DFT results

* double perovskite Ba2MnWO6: a learned potential, harmonic, at constant volume, on a structure that the potential relaxed and DFT didn't lattice specific heat C_v at 298 K (harmonic phonons, ML potential) 203 J/(mol K)
* AlB2-type ScB2: a learned potential, harmonic, at constant volume, without any electrons' part, on a structure that the potential relaxed and DFT didn't lattice specific heat C_v at 298 K (harmonic phonons, ML potential) 47.4 J/(mol K)
* PdIn2Se4 (P21/c): PET-MAD, harmonic, at constant volume, on a structure that the potential relaxed and DFT didn't lattice specific heat C_v at 298 K (harmonic phonons, ML potential) 167.3 J/(mol K)
* trigonal BaWCu2 (No. 164): PET-MAD, harmonic, at constant volume, on a structure that the potential relaxed and DFT didn't lattice specific heat C_v at 298 K (harmonic phonons, ML potential) 96.8 J/(mol K)
* triclinic PmScSiO5 (No. 2): PET-OMat, harmonic, at constant volume, on a structure that the potential relaxed and DFT didn't lattice specific heat C_v at 298 K (harmonic phonons, ML potential) 145.6 J/(mol K)
* orthorhombic CaAgSi2 (No. 63): a learned potential, harmonic, at constant volume, on a structure that the potential relaxed and DFT didn't lattice specific heat C_v at 298 K (harmonic phonons, ML potential) 91.2 J/(mol K)
* monoclinic K2BaYSe3I (No. 11): a learned potential, harmonic, at constant volume, without any electrons' part, on a structure that the potential relaxed and DFT didn't lattice specific heat C_v at 298 K (harmonic phonons, ML potential) 194.4 J/(mol K)
* cubic Sr4ON2 (No. 227): PET-MAD, harmonic, at constant volume, on a structure that the potential relaxed and DFT didn't lattice specific heat C_v at 298 K (harmonic phonons, ML potential) 158.2 J/(mol K)
* orthorhombic BiPtAlSe4 (No. 62): PET-MAD, harmonic, at constant volume, on a structure that the potential relaxed and DFT didn't lattice specific heat C_v at 298 K (harmonic phonons, ML potential) 163.8 J/(mol K)
* NbCuAu3As3 (Cm): PET-MAD, harmonic, at constant volume, on a structure that the potential relaxed and DFT didn't lattice specific heat C_v at 298 K (harmonic phonons, ML potential) 192.0 J/(mol K)
* tetragonal Sc4MoN4 (No. 129): PET-OMat, harmonic, at constant volume, on a structure that the potential relaxed and DFT didn't lattice specific heat C_v at 298 K (harmonic phonons, ML potential) 176.4 J/(mol K)
* triclinic Ga7Ge2 (No. 2): PET-MAD, harmonic, at constant volume, on a structure that the potential relaxed and DFT didn't lattice specific heat C_v at 298 K (harmonic phonons, ML potential) 214.2 J/(mol K)
* triclinic PbMg15Ta8N24 (No. 1): a learned potential, harmonic, at constant volume, without any electrons' part, on a structure that the potential relaxed and DFT didn't lattice specific heat C_v at 298 K (harmonic phonons, ML potential) 869 J/(mol K)
* triclinic Ba11BiCu6W6O36 (No. 1), element: Bi: a learned potential, harmonic, at constant volume, without any electrons' part, on a structure that the potential relaxed and DFT didn't lattice specific heat C_v at 298 K (harmonic phonons, ML potential) 1212 J/(mol K)
* monoclinic Sc2WO5 (No. 14): PET-MAD, harmonic, at constant volume, on a structure that the potential relaxed and DFT didn't lattice specific heat C_v at 298 K (harmonic phonons, ML potential) 151.2 J/(mol K)
* orthorhombic Ti3WMo2B4 (No. 38), element: B: a learned potential, harmonic, at constant volume, on a structure that the potential relaxed and DFT didn't lattice specific heat C_v at 298 K (harmonic phonons, ML potential) 189 J/(mol K)
* rhombohedral NbH (No. 166): a learned potential, harmonic, at constant volume, without any electrons' part, on a structure that the potential relaxed and DFT didn't lattice specific heat C_v at 298 K (harmonic phonons, ML potential) 25.6 J/(mol K)
* Sc3N (R-3m): a learned potential, harmonic, at constant volume, without any electrons' part, on a structure that the potential relaxed and DFT didn't lattice specific heat C_v at 298 K (harmonic phonons, ML potential) 84.4 J/(mol K)
* monoclinic YPSe3 (No. 14): PET-MAD, harmonic, at constant volume, on a structure that the potential relaxed and DFT didn't lattice specific heat C_v at 298 K (harmonic phonons, ML potential) 116.5 J/(mol K)
* Sr7CdGa16Te16Se16 (P2), element: Cd: a learned potential, harmonic, at constant volume, without any electrons' part, on a structure that the potential relaxed and DFT didn't lattice specific heat C_v at 298 K (harmonic phonons, ML potential) 1338 J/(mol K)
* cubic TiGa2Sn2 (No. 224): PET-MAD, harmonic, at constant volume, on a structure that the potential relaxed and DFT didn't lattice specific heat C_v at 298 K (harmonic phonons, ML potential) 118.0 J/(mol K)
* monoclinic ScTaO3S (No. 12): PET-MAD, harmonic, at constant volume, on a structure that the potential relaxed and DFT didn't lattice specific heat C_v at 298 K (harmonic phonons, ML potential) 115.2 J/(mol K)
* monoclinic Sr4CoN3 (No. 12): PET-OMat, harmonic, at constant volume, on a structure that the potential relaxed and DFT didn't lattice specific heat C_v at 298 K (harmonic phonons, ML potential) 179.2 J/(mol K)
* L12 ScPt3: a learned potential, harmonic, at constant volume, on a structure that the potential relaxed and DFT didn't lattice specific heat C_v at 298 K (harmonic phonons, ML potential) 94.4 J/(mol K)